{"formula": "IrCoTe₄", "sg": "P2/m", "xc": "r²SCAN+rVV10", "elastic constant (C11) [GPa]": 55.6, "elastic constant (C12) [GPa]": 32.4, "elastic constant (C13) [GPa]": 33.5, "elastic constant (C22) [GPa]": 129, "elastic constant (C23) [GPa]": 64.7, "elastic constant (C33) [GPa]": 133}
{"formula": "InMg₂Si", "sg": "P2₁/m", "xc": "DFT (r2SCAN)", "elastic constant (C44) [GPa]": 28.8, "elastic constant (C55) [GPa]": 25.6, "elastic constant (C66) [GPa]": 21.1, "elastic constant (C15) [GPa]": -2.4, "elastic constant (C25) [GPa]": 2.9, "elastic constant (C35) [GPa]": -0.6}
{"formula": "CrNi₂S₄", "sg": "Imma", "xc": "DFT (r2SCAN)", "elastic constant (C11) [GPa]": 153, "elastic constant (C12) [GPa]": 50.1, "elastic constant (C13) [GPa]": 52.2, "elastic constant (C22) [GPa]": 148, "elastic constant (C23) [GPa]": 65.2, "elastic constant (C33) [GPa]": 139}
{"formula": "PtPd₂Ti₃", "sg": "P4/mmm", "xc": "DFT (r2SCAN)", "elastic constant (C11) [GPa]": 314, "elastic constant (C12) [GPa]": 71.2, "elastic constant (C13) [GPa]": 139, "elastic constant (C33) [GPa]": 285, "elastic constant (C44) [GPa]": 88.4, "elastic constant (C66) [GPa]": 34.3}
{"formula": "CaGa₂Se₄O₁₂", "sg": "P1̄", "xc": "DFT (r2SCAN)", "elastic constant (C44) [GPa]": 41.8, "elastic constant (C55) [GPa]": 39.5, "elastic constant (C66) [GPa]": 38.2, "elastic constant (C14) [GPa]": -5.8, "elastic constant (C15) [GPa]": 0.2, "elastic constant (C16) [GPa]": 7.2}
{"formula": "RhRuTaMg", "sg": "F4̄3m", "xc": "DFT (r2SCAN)", "elastic constant (C11) [GPa]": 375, "elastic constant (C12) [GPa]": 134, "elastic constant (C44) [GPa]": 107}
{"formula": "SnFe₂LaO₆", "sg": "P1", "xc": "r²SCAN+U", "elastic constant (C24) [GPa]": -1.8, "elastic constant (C25) [GPa]": -7.2, "elastic constant (C26) [GPa]": 0.1, "elastic constant (C34) [GPa]": 0.9, "elastic constant (C35) [GPa]": 0.9, "elastic constant (C36) [GPa]": -1.4}
{"formula": "defect chalcopyrite HgGa2Se4", "sg": "I-4", "xc": "r²SCAN+rVV10 and r²SCAN", "elastic constant (C11) [GPa]": 59.0, "elastic constant (C12) [GPa]": 27.4, "elastic constant (C13) [GPa]": 35.4, "elastic constant (C33) [GPa]": 59.4, "elastic constant (C44) [GPa]": 31.4, "elastic constant (C66) [GPa]": 27.5}